Calculations on RbRhAs (P4/nmm) with r²SCAN+rVV10 yield a unit-cell volume of 180.4 Å³ and a number of atoms in the cell of 6.
With optB86b-vdW, we obtain for ZrAu3 (P63/mmc) a unit cell volume of 147.3 Å³, a number of atoms in the cell of 8 and a volume per atom of 18.41 Å³.
With r2SCAN meta-GGA, we obtain for LaRu2Si2 (I4/mmm) a unit cell volume of 178.8 Å³ and a number of atoms in the cell of 10.
Calculations on xenotime-type gadolinium arsenate with PET-OMat-S (machine-learned potential) yield a conventional cell volume of 337.3 Å³ and a number of atoms in the cell of 24.
With HSE06 hybrid DFT, we obtain for BaAg2GeS4 (I-42m) a unit cell volume of 382.6 Å³ and a number of formula units Z of 2.
Calculations on NdMgNi4H7 (F-43m) with r2SCAN meta-GGA yield a cell volume V (52 atoms) of 442.5 Å³ and a volume per atom of 8.510 Å³.
Calculations on YGa (Cmcm) with DFT (PBE) yield a unit-cell volume (8 atoms) of 193.0 Å³.
With DFT (PBE), we obtain for HfTi4N5 (Immm) a unit-cell volume of 201.5 Å³ and a number of formula units Z of 2.
Calculations on A-site-ordered perovskite AgCu3V4O12 with r2SCAN meta-GGA yield a conventional cell volume of 381.2 Å³ and a number of formula units Z of 2.
Calculations on Nb2TcRhAs2 (P-4m2) with r2SCAN meta-GGA yield a unit-cell volume of 105.9 Å³ and a number of atoms in the cell of 6.
Calculations on AgHg2GaS4 (I-4) with r2SCAN meta-GGA yield a cell volume V of 379.2 Å³ and a number of formula units Z of 2.
Calculations on NaThCoH6 (F-43m) with r2SCAN meta-GGA yield a volume of the conventional unit cell of 339.5 Å³, a number of atoms in the cell of 36 and a volume per atom of 9.430 Å³.
With HSE06 hybrid DFT, we obtain for Lu2TiO5 (Ama2) a cell volume V of 447.4 Å³ and a number of formula units Z of 4.
Calculations on WRu3Si4 (R3) with DFT-LDA yield a unit cell volume (hexagonal axes) of 314.0 Å³ and a number of atoms in the cell of 24.
Calculations on Sn3Ge5 (Pm) with vdW-DF-cx yield a unit-cell volume of 451.4 Å³ and a number of formula units Z of 2.
With DFT-LDA, we obtain for diiron arsenide (P4/nmm) a conventional cell volume (Z = 2) of 70.38 Å³.
Calculations on 4H-germanium (P63/mmc) with r2SCAN meta-GGA yield a unit-cell volume of 182.6 Å³ and a number of atoms in the cell of 8.
With r2SCAN meta-GGA, we obtain for Ta3W3Mo (R3m) a cell volume V (hexagonal axes) of 348.4 Å³ and a number of formula units Z of 3.
With r2SCAN meta-GGA, we obtain for LaEuN3 (Cmcm) a cell volume of 314.4 Å³, a number of formula units Z of 4 and a volume per atom of 15.72 Å³.
With PBE+D3(BJ), we obtain for cubic rubidium lead bromide (Pm-3m) a volume of the unit cell (5 atoms) of 204.3 Å³ and a volume per atom of 40.87 Å³.
With PET-OMAD-S (machine-learned potential), we obtain for In2NAs (R3m) a cell volume V (hexagonal axes, Z = 3) of 256.0 Å³.
Calculations on Tm2GeS (I41/amd) with r2SCAN meta-GGA yield a unit cell volume (Z = 4) of 354.9 Å³.
Calculations on tantalum (Im-3m) with BLYP yield a unit cell volume (2 atoms) of 37.72 Å³ and a volume per atom of 18.86 Å³.
Calculations on c-boron nitride with PBEsol+D3 yield a unit cell volume of 46.55 Å³ and a number of formula units Z of 4.
Calculations on Ca3Cu7Zn2 (R-3m) with r2SCAN meta-GGA yield a unit cell volume (hexagonal axes) of 585.4 Å³ and a number of atoms in the cell of 36.
With r²SCAN-L, we obtain for antiperovskite Sc3InN (Pm-3m) a conventional cell volume (Z = 1) of 88.40 Å³.
Calculations on AgKTa2S6 (Cmmm) with r2SCAN meta-GGA yield a conventional cell volume (Z = 2) of 423.8 Å³.
Calculations on Cu3NiV4O14 (P1) with MACE-MPA-0 (machine-learned potential) yield a unit cell volume (22 atoms) of 309.8 Å³ and a volume per atom of 14.08 Å³.
With AM05, we obtain for Ir2Sb (Fm-3m) a unit cell volume (12 atoms) of 214.6 Å³ and a volume per atom of 17.88 Å³.
With r2SCAN meta-GGA, we obtain for NbIrCo2 (P4/mmm) a cell volume of 51.37 Å³ and a number of formula units Z of 1.
With r²SCAN+rVV10, we obtain for NaAgS5 (P2/c) a unit cell volume of 324.5 Å³ and a number of atoms in the cell of 14.
Calculations on calcium hexafluorotitanate (R-3) with r2SCAN meta-GGA yield a conventional cell volume (hexagonal axes) of 370.6 Å³ and a number of atoms in the cell of 24.